ErReO5 [I-4] by PBE0 (remark: 4f moments left out) => magnetic moment 0.00 μB per atom
Rb2MgNiH6 [P-3m1, No. 164] by r²SCAN => magnetic moment 0.00 μB per atom
CrPt5 [P4/mmm], -1% biaxial strain in the (001) plane by vdW-DF2 => magnetic moment 0.17 μB per atom
CaFeRhC2 [I-4m2, No. 119] by r²SCAN => magnetic moment 0.00 μB per atom
FePd2Cd [P4/mmm, No. 123] by r²SCAN => magnetic moment 0.00 μB per atom
ScCoZn [Imma] by r²SCAN => magnetic moment 0.39 μB per atom
(NO2)Zr2(PO4)F6 [I4_1md, No. 109] by r²SCAN => magnetic moment 0.00 μB per atom
o-LuMnO3 by r2SCAN+U => magnetic moment 0.80 μB per atom
BaMoF6 [P-1, No. 2] by r²SCAN (remark: the magnetic order is undecided) => magnetic moment 0.25 μB per atom
CoFeO(PO4) [Pnma, No. 62] by r2SCAN+U => magnetic moment 0.00 μB per atom
ZnMo3Te2Se2 [P-1, No. 2] by r2SCANh => magnetic moment 0.00 μB per atom
Cu3Mo2O9 [Pnma] by r²SCAN => magnetic moment 0.00 μB per atom
TeO2 [Pca2_1, No. 29] by HSE06+D3 => magnetic moment 0.00 μB per atom
cubic double perovskite Ba2YBiO6 by HSE => magnetic moment 0.00 μB per atom
LaAu2In4 [Pnma, No. 62] by r²SCAN => magnetic moment 0.00 μB per atom
Ag2TiTeO6 [R3] by r2SCAN+rVV10 => magnetic moment 0.00 μB per atom